Computed values

According to r²SCAN+rVV10, Zn12GaAl3Sb8Te10 [P21] has a theoretical density of 5.42 g/cc, a formation energy ΔE_cp relative to the most competing phases of 14 meV per atom and a cohesive energy of 2.77 eV/atom.
According to r²SCAN+rVV10, amorphous Sb53Ge7Se27Te13 (remark: a learned potential made the glass) has a density (d) of 5.668 g/cc, a Young's modulus E of 25.612 GPa, an average coordination number of 2.823, an average bond length of 2.767 Å and a per-atom formation energy of -0.027 eV/atom.
At the r2SCAN level, MnPb₄Se₂Te₃ [I4mm] (remark: not the ground state) shows a theoretical density of 7.607 g/cc, a mean NN distance of 2.978 Å, a unit-cell parameter a of 4.457 Å, a c-axis lattice parameter of 31.31 Å and an average distance from the Mn site to its 6 nearest neighbors of 3.045 Å.
According to r2SCAN, Ni3Pd3Cd2 [P-6m2] (1 + 1 superlattice) has a theoretical density of 10.24 g/cc, a mean NN distance of 2.634 Å, a unit-cell parameter a of 5.551 Å, a c-axis lattice parameter of 4.374 Å, an average bond length from Pd to its 12 closest atoms of 2.730 Å and an average bond length from Ni to its 12 closest atoms of 2.742 Å.
At the r2SCAN level, MnBaSe₂ [Pnma] shows a theoretical density of 5.00 g/cc and a cohesive energy of 4.26 eV/atom.
According to r2SCAN, chalcopyrite BeSiN₂ has a theoretical density of 3.25 g/cc and a cohesive energy of 5.91 eV/atom. Experimentally, BeSiN2 (wurtzite, P63mc) has a density of 3.12 g/cm³ (pycnometric).
According to r2SCAN, Pd₅CoTiSc [P4/mmm] has a theoretical density of 9.56 g/cc, a formation energy ΔE_cp relative to the most competing phases of 32 meV per atom, a cohesive energy of 4.91 eV/atom and a DOS(E_F) of 0.32 per eV per atom.
According to r²SCAN+rVV10, a-Si₀.₇₆Sr₀.₂₄Ox (remark: a learned potential made the glass) has a mass per unit volume of 2.91 g/cc.